Simulation summary

Compound & Symmetry & Functional & r2SCAN mean spin splitting at E_F [meV] \\
\hline
Li₂MgIrGe & R3m & r²SCAN with spin-orbit coupling & 273 \\